Simulation summary

cubic Er<sub>4</sub>Ge<sub>6</sub>Ir<sub>7</sub> in #229 was studied in DFT-r2SCAN, where its field gradient's asymmetry (Ge) equals 0.00. Within r²SCAN+U, cubic CoCs<sub>3</sub>N<sub>6</sub>O<sub>12</sub> in #202 is found to have a field gradient's asymmetry (O) of 0.62, a quadrupole coupling size (O) of 12.8 MHz and a highest NQR line (O) of 3.62 MHz.